DFT results

- cubic F6InV [Fm-3m]: r²SCAN E_form -2.98 eV per atom
- monoclinic CeLaRb2Se4 [P2/m]: r2SCAN+rVV10 shifted to the HSE06 gap direct-transition absorption onset at α = 1 × 10⁴ cm⁻¹ 3.53 eV, theoretical absorption onset relative to the band gap 0.51 eV, direct-transition absorption onset at α = 10 × 10⁴ cm⁻¹ 4.88 eV, direct absorption coefficient at 589 nm 0.00 per μm, ideal solar conversion efficiency of a 0.5 micron thick PV cell without phonon-assisted absorption 2.0 %
- rhombohedral BiCaO6Sc2 [R3]: r2SCAN shifted to the HSE06 gap theoretical absorption onset relative to the band gap 0.07 eV, direct-transition absorption onset at α = 10 × 10⁴ cm⁻¹ 1.37 eV, direct absorption coefficient at 589 nm 0.00 per μm, ideal solar conversion efficiency of a 0.5 micron thick PV cell without phonon-assisted absorption 11.5 %
- Ti2FeIr2CoAl2 [P-4m2]: AM05 (remark: doubtful: it includes the strain energy of another functional's geometry) E_form -0.81 eV per atom
- monoclinic AgAs3O8 [C2/m]: r²SCAN electron DOS effective mass 0.46 mₑ, 300 K effective density of conduction-band states N_C 7.9e+18 per cm³, energy separation to the next conduction band 2.50 eV, hole mass 6.7 mₑ, hole DOS mass m_dh 13 mₑ, effective density of states in the valence band at 300 K 1.2e+21 per cm³
- TaNb5C3Te6 [Cm]: rev-vdW-DF2 (remark: doubtful: it includes the strain energy of another functional's geometry) E_form -0.51 eV per atom
- TiC(111)/4H-SiC(000-1) contact with interfacial N_C substitution, 3.05×10¹⁴ cm⁻²: r²SCAN (remark: the cell has a built-in field; a lone dopant may differ; an idealized interface; this method failed its lab check on Si and Ge) Schottky barrier height for electrons, φ_Bn 0.45 eV, Schottky barrier height to p-type material, φ_Bp 2.15 eV
- tetragonal NiPdZr4 [P4/mcc]: r²SCAN mean Zr Bader volume 18.7 Å^3, mean Ni Bader volume 18.8 Å^3, mean Pd Bader volume 21.9 Å^3
- orthorhombic B2GeO8Tb2 [Pbcn], temp. 300 K: r²SCAN a-axis lattice thermal conductivity of a single 100 nm grain 3.9 W m-1 K-1, b-axis lattice thermal conductivity of a single 100 nm grain 4.8 W m-1 K-1, κ_L along c in a single 100 nm grain 2.8 W m-1 K-1
- Rb3Ac2BiS6 [C2/m], Bi vacancy: r2SCAN+rVV10 with HSE06 band edges zero-phonon line for electron capture in charge state +1 2.32 eV, Franck–Condon shift for electron capture at charge +1 1.34 eV, average phonon energy for electron capture in charge state +1 23 meV, lower bound on the Huang–Rhys factor S for electron capture in charge state +1 57.1, classical nonradiative multiphonon (NMP) barrier for electron capture in charge state +1 0.18 eV, vertical emission energy for radiative electron capture by the +1 state 0.98 eV
- KZnNpSe3 [Cmcm]: r2SCAN+rVV10 magnitude of the Np spin magnetic moment with spin-orbit coupling 3.59 Bohr magnetons, total spin moment (SOC included) 3.87 μB per formula unit
- FeO(OH)·H2O [Cmc21]: r2SCAN+U+rVV10 rigidity modulus 30 GPa, Young's modulus of elasticity 81 GPa
- BaMg0.5Ag1.5Ge2 [I4/mmm], random substitutional alloy: r²SCAN ΔE_mix -3.1 meV per atom, interaction parameter Ω -0.041 eV per shared site, net spin magnetic moment per atom 0.00 μB per atom, density ρ 6.49 g/cm3, volume in excess of the Vegard's law prediction -0.3 %
- hexagonal BPrPt4 [P6/mmm]: r²SCAN imaginary part of the dielectric constant due to interband transitions at 3 eV 14, imaginary part of the dielectric constant due to interband transitions at 5 eV 6.8
- trigonal GeHgO6W [P312]: r2SCAN shifted to the HSE06 gap index of refraction at 589 nm for light polarized perpendicular to the c-axis 2.36, refractive index for 589 nm light polarised parallel to the c-axis 2.30
- hexagonal B2Ru3Y [P6/mmm], (0001) face, top layer half a plane of YB2, then 3 Ru: r²SCAN surface energy γ 2.70 J/m2
- trigonal As2In3N [P3m1], uniaxial strain ε = -3% along [0001]: SevenNet-0 (machine-learned potential) ΔE vs. the undeformed cell 4.921 meV per atom, uniaxial stress (+ tensile, − compressive) -2.189 GPa
- tungsten aluminum boride MAB phase: r2SCAN + SOC (remark: The undoped crystal's own electrons and holes change the coefficient by 10 μV/K or more up to 10²¹ per cm³ at 300 K, up to 10²¹ at 600 K and up to 10²¹ at 900 K, and the second set's often at heavier doping and lower temperature too. Those values, of which some even have their sign reversed, hang on the overlap, and on giving electrons and holes the same relaxation time. r2SCAN can close a real gap. HSE06 gives these bands no gap) undoped Seebeck coefficient at 300 K in the density-of-states scattering model 7 uV/K, undoped Seebeck coefficient at 600 K in the density-of-states scattering model 10 uV/K, undoped Seebeck coefficient at 900 K in the density-of-states scattering model 9 uV/K
- cubic GeLa6Mg23 [Fm-3m]: r²SCAN average net Bader charge per La atom 1.12 e, average net Bader charge per Mg atom -0.21 e, average net Bader charge per Ge atom -1.92 e
- rhombohedral AlBiO3 [R3c]: r2SCAN+rVV10 compression modulus 144 GPa
- hexagonal AlCsSi [P-6m2], constrained to the RbAlSi lattice: HSE theoretical VBM–CBM gap 0.45 eV
- tetragonal tungsten(VI) oxytetrabromide [I4], substitutional terbium impurity at the tungsten site, in equilibrium with the host's decomposition products: r2SCAN+rVV10 with HSE06 band edges (remark: further charges may be stable) formation energy (charge 0, Fermi level at VBM) 5.00 eV, formation energy (charge -1, Fermi level at VBM) 5.22 eV, formation energy (charge -2, Fermi level at VBM) 6.66 eV, formation energy (charge -3, Fermi level at VBM) 8.41 eV
- orthorhombic FePt3Rh [Cmcm]: r²SCAN closest Fe–Pt contact distance 2.68 Å, closest Rh–Pt contact distance 2.70 Å, NN Pt–Pt separation 2.73 Å
- rhombohedral O6SnSr4 [R-3c], (10-11) face, top layer O, then 2 Sr, from the bulk band edges: HSE E_vac − E_VBM 4.68 eV
- rhombohedral B2BaO6Si [R-3], temp. 300 K: r²SCAN a-axis lattice thermal conductivity of a single 100 nm grain 7.7 W m-1 K-1, b-axis lattice thermal conductivity of a single 100 nm grain 7.7 W m-1 K-1, κ_L along c in a single 100 nm grain 1.7 W m-1 K-1
- dehydroxylated pyrophyllite (Al2O11Si4), +1.5% (001) biaxial strain: r2SCAN+D3(BJ) ΔE vs. the undeformed cell 5.510 meV per atom, avg. in-plane stress (+ = tension) 4.750 GPa
- Au5Sn/InAs(110) stack: r2SCAN with HSE06 band edges (remark: this method failed its lab check) n-type Schottky barrier height -0.25 eV, p-type Schottky barrier height 0.50 eV
- orthorhombic Au3Sr2 [Immm]: r²SCAN bulk resistivity times mean free path along the axis where the product is largest 23.7 ×10⁻¹⁶ Ω m²
- ScI2 [P63mc]: r2SCAN+rVV10 scandium 3d density of states at the Fermi energy per eV per scandium atom 2.01, iodine 5p density of states at the Fermi energy per eV per iodine atom 0.077
- orthorhombic CoHoSi2 [Cmcm]: r²SCAN compression modulus 137 GPa
- cubic CoNi4Ta [F-43m]: r²SCAN position of the reflectivity dip 460 nm, reflectance at the dip minimum 52 %
- cubic AsLiMg [F-43m]: r²SCAN compression modulus 51 GPa